Computed values

Calculations on InAg₂Sb [P2₁/m] with LDA yield a density of states N(E) averaged over approximately EF ± 0.2 eV of 0.370 states/eV per atom.
With r²SCAN+rVV10 with HSE06 band edges, we obtain for a sulfur antisite on the selenium site (S_Se) in As₂SeS₂ [P2₁/c] (in the growth that favours it most) a defect formation energy of the +2 charge state for EF at the valence band edge of 0.39 eV and a defect formation energy of the 0 charge state for EF at the valence band edge of 0.05 eV.
With r²SCAN + spin-orbit coupling, we obtain for Tl2YNpO6 [Fm-3m] a valence-band spin-splitting energy of 0.00 meV, a linear-in-k valence-band spin-splitting parameter of 0.00 eV Å, a CB spin splitting of 0.00 meV and a spin-splitting coefficient α for conduction electrons of 0.00 eV Å.
Calculations on Hf₃NbFe₈ [R3m] with r2SCAN yield an orbital-resolved DOS at EF for Hf 5d (eV⁻¹ per Hf atom) of 0.43, an orbital-resolved DOS at EF for Nb 4d (eV⁻¹ per Nb atom) of 0.92 and an orbital-resolved DOS at EF for Fe 3d (eV⁻¹ per Fe atom) of 0.43.